Simulation summary

Within r²SCAN+rVV10 and r²SCAN, F1 H6 Na1 O6 Te1 (R3) is found to have a highest longitudinal piezoelectric constant e of 0.71 C/m2, a maximum d_33 over all directions of 7.2 pC/N, a maximum shear piezoelectric response d_shear of 6.4 pC/N, an unsigned hydrostatic piezo coefficient d_h of 8.7 pC/N, an effective g_33 along the optimum direction of 115 mV m/N and a (k_t²)_max of 8.8 %.